Computed values

| formula | symmetry | method | result |
|---|---|---|---|
| KRuV2O8 | C2/m | DFT-r2SCAN | nearest-neighbour V–O distance 1.61 Å; nearest-neighbour Ru–O distance 1.91 Å; nearest-neighbour K–O distance 2.80 Å |
| C2H8N4O4Se | P-1, triclinic | r²SCAN+rVV10 | nearest-neighbour H–N distance 1.01 Å; nearest-neighbour H–O distance 1.01 Å; nearest-neighbour C–O distance 1.24 Å; nearest-neighbour C–N distance 1.31 Å; nearest-neighbour O–Se distance 1.67 Å |
| Ca2Ni6SiP | R-3m | DFT-r2SCAN | nearest-neighbour Ni–P distance 2.16 Å; nearest-neighbour Ni–Si distance 2.27 Å; nearest-neighbour Ca–Ni distance 2.94 Å |
| VP2O7 | P-1 | r²SCAN+U | nearest-neighbour P–O distance 1.50 Å; nearest-neighbour V–O distance 1.85 Å |
| Sr2HfO4 (strontium hafnium oxide) | P4_2/ncm, tetragonal | DFT-r2SCAN | nearest-neighbour Hf–O distance 2.06 Å; nearest-neighbour Sr–O distance 2.41 Å |
| Pt2ZrAl | P63/mmc | DFT-r2SCAN | nearest-neighbour Pt–Al distance 2.58 Å; nearest-neighbour Pt–Zr distance 2.84 Å |
| AgAlCr4Te8 (silver aluminum chromium telluride) | F-43m, cubic | r²SCAN+rVV10 | nearest-neighbour Al–Te distance 2.65 Å; nearest-neighbour Cr–Te distance 2.69 Å; nearest-neighbour Ag–Te distance 2.72 Å |
| Sr2Ag3Ga5 intermetallic | Ibam, orthorhombic | DFT-r2SCAN | shortest Ga–Ga distance 2.60 Å; nearest-neighbour Ag–Ga distance 2.61 Å; nearest-neighbour Sr–Ga distance 3.35 Å |
| YCuMg30O32 (yttrium copper magnesium oxide) | P4/mmm, tetragonal | DFT-r2SCAN | nearest-neighbour Mg–O distance 2.01 Å; nearest-neighbour Y–O distance 2.19 Å; nearest-neighbour Cu–O distance 2.23 Å |
| CsTl3Se2 (cesium thallium selenide) | C2/m, monoclinic | r²SCAN+rVV10 | nearest-neighbour Tl–Se distance 2.83 Å; nearest-neighbour Cs–Se distance 3.69 Å |
| Ti2MnNiPt2Ga2 | P-4m2 | DFT-r2SCAN | nearest-neighbour Ti–Ni distance 2.65 Å; nearest-neighbour Ti–Pt distance 2.65 Å; nearest-neighbour Ni–Ga distance 2.67 Å; nearest-neighbour Pt–Ga distance 2.67 Å; nearest-neighbour Mn–Ga distance 2.72 Å |
| Ca3NiAl3Si2 (calcium nickel aluminum silicide) | P-62m, hexagonal | DFT-r2SCAN | nearest-neighbour Ni–Al distance 2.68 Å; nearest-neighbour Al–Si distance 2.70 Å; nearest-neighbour Ca–Ni distance 2.85 Å |